Q: What does DFT (PBEsol) give for ScAgNiGa (P-6m2)?
A: The electronic density of states near the Fermi level (within about 0.2 eV) is 0.535 states/eV per atom and the energy per atom referenced to the P63mc structure is 5.86 meV/atom.

Task: estimate the HSE06 hybrid DFT result for PtFe3 (R-3m).
Answer: electronic density of states near the Fermi level (within about 0.2 eV) 0.328 states/eV per atom, spin polarization near EF -23.19 % and largest local magnetic moment (spin contribution) 3.313 μB
Experiment gives PtFe3 (Cu3Au type, Pm-3m) an ordered moment of 2.7 μB (for Fe, 4.2 K, atomically ordered).

Task: estimate the r2SCAN meta-GGA result for PdAuIn2 (P4/mmm).
Answer: electronic density of states near the Fermi level (within about 0.2 eV) 0.275 states/eV per atom, mean Fermi speed 10.38 10⁵ m/s, isotropically averaged Drude plasma energy 7.216 eV, ωp (basal plane) 7.398 eV, bare c-axis plasma frequency ωp,c 6.839 eV and directionally averaged resistivity–mean free path product 11.80 10⁻¹⁶ Ω m²

Task: estimate the MVS result for Ag3BiSe4 (I-42m) (under biaxial strain of -2.4% in the (001) plane).
Answer: electronic density of states near the Fermi level (within about 0.2 eV) 0.443 states/eV per atom

Task: estimate the optB88-vdW result for copper iron sulfide (CuFeS2) (I-4).
Answer: electronic density of states near the Fermi level (within about 0.2 eV) 0.280 states/eV per atom and largest local magnetic moment (spin contribution) 2.768 μB
As measured, CuFeS2 (I-42d) has an ordered moment of 3.85 μB (for Fe).

Task: estimate the r2SCAN+rVV10 result for ZnV2Te4 (C2/m).
Answer: electronic density of states near the Fermi level (within about 0.2 eV) 0.243 states/eV per atom, spin polarization near EF 82.46 % and largest local magnetic moment (spin contribution) 2.204 μB

Q: What does HSE12s give for Mg4IrCu (I422)?
A: The electronic density of states near the Fermi level (within about 0.2 eV) is 0.150 states/eV per atom.

Task: estimate the r2SCAN meta-GGA result for Fe3Pt4In (Pmmm).
Answer: electronic density of states near the Fermi level (within about 0.2 eV) 0.527 states/eV per atom, spin polarization near EF -55.17 %, largest local magnetic moment (spin contribution) 3.346 μB and atomic orbital magnetic moment (most magnetic element) 0.064 μB

Q: What does HSE06 hybrid DFT give for a (100)-oriented Pd6ZnSi surface (I4/mmm) (6.1 Å thick) (remark: doubtful)?
A: The electronic density of states near the Fermi level (within about 0.2 eV) is 0.484 states/eV per atom.

Q: What does WC give for MoMgZn2 (P4/mmm) (on the lattice of MoAgZn2)?
A: The electronic density of states near the Fermi level (within about 0.2 eV) is 0.465 states/eV per atom and the mean Fermi speed is 5.744 10⁵ m/s.

Task: estimate the HSE12s result for HfCu5Al (P4/mmm).
Answer: electronic density of states near the Fermi level (within about 0.2 eV) 0.260 states/eV per atom

Task: estimate the r2SCAN meta-GGA result for Cu2SnTe3 (Imm2) (at 2 GPa).
Answer: electronic density of states near the Fermi level (within about 0.2 eV) 0.080 states/eV per atom, shear modulus (VRH average) 23.57 GPa, VRH-averaged elastic modulus E 62.67 GPa, Poisson's ratio νH in the Hill approximation 0.329, longitudinal acoustic velocity (polycrystalline average) 3.839 km s⁻¹ and polycrystalline transverse sound velocity 1.937 km s⁻¹

Task: estimate the r2SCAN meta-GGA result for Y2CoNi4Si3 (P-4m2) (at 2 GPa).
Answer: electronic density of states near the Fermi level (within about 0.2 eV) 0.622 states/eV per atom, spin polarization near EF -11.66 % and largest local magnetic moment (spin contribution) 1.923 μB

Q: What does SG4 give for the (010) surface of Ti2NiAs (P21/m) (5.4 Å film)?
A: The electronic density of states near the Fermi level (within about 0.2 eV) is 1.331 states/eV per atom.

Task: estimate the mBEEF result for SrAu2Ga2 (Fddd).
Answer: electronic density of states near the Fermi level (within about 0.2 eV) 0.444 states/eV per atom

Task: estimate the HSE06 hybrid DFT result for a (001)-oriented Au5In2 surface (C2/c) (15.0 Å thick).
Answer: electronic density of states near the Fermi level (within about 0.2 eV) 0.270 states/eV per atom

Q: What does DFT (PBEsol) give for Cu5In (P-62m)?
A: The electronic density of states near the Fermi level (within about 0.2 eV) is 0.299 states/eV per atom.

Task: estimate the SOGGA result for ZrPtZn2 (Cmcm).
Answer: electronic density of states near the Fermi level (within about 0.2 eV) 0.334 states/eV per atom

Q: What does BLYP+SOC give for PuRhAl (P-62m) (remark: not the ground state)?
A: The electronic density of states near the Fermi level (within about 0.2 eV) is 2.142 states/eV per atom, the largest local magnetic moment (spin contribution) is 4.502 μB and the largest magnitude of the atomic orbital moment μL is 2.412 μB.

Task: estimate the HSE06 hybrid DFT result for a (100)-oriented Hf2Au3 surface (P4/nmm) (7.0 Å thick).
Answer: electronic density of states near the Fermi level (within about 0.2 eV) 0.406 states/eV per atom

Task: estimate the DFT-LDA result for HfZrI4Cl2 (C2) (-2% biaxial strain in the (001) plane) (remark: doubtful).
Answer: electronic density of states near the Fermi level (within about 0.2 eV) 0.474 states/eV per atom

Q: What does r2SCAN+rVV10 give for cubic Laves phase YNi2?
A: The electronic density of states near the Fermi level (within about 0.2 eV) is 0.473 states/eV per atom.

Task: estimate the DFT (PBEsol) result for a (110)-oriented Ti2NiAu surface (P4mm) (4.5 Å thick).
Answer: electronic density of states near the Fermi level (within about 0.2 eV) 0.934 states/eV per atom

Q: What does DFT (PBEsol) give for Ag2In2GaSn3 (C222) (remark: doubtful)?
A: The electronic density of states near the Fermi level (within about 0.2 eV) is 0.365 states/eV per atom.